First-principles data

crystal & space group & theory & result \\
\hline
AgGe$_2$Li$_3$O$_6$ & P2$_1$ & GGA-PBEsol & cell volume (24 atoms) 285.7 Å³; volume per atom 11.90 Å³ \\
Lu$_8$O$_{27}$Si$_8$ & P1 & r²SCAN & cell volume (Z = 1) 551.3 Å³; volume per atom 12.82 Å³ \\
La$_2$N$_3$Zr & P-3m1 & BLYP & cell volume 99.21 Å³; number of atoms in the cell 6 \\
AsS$_2$Se$_2$V & P3m1 & PBE+D3(BJ) & cell volume 116.0 Å³; number of atoms in the cell 6 \\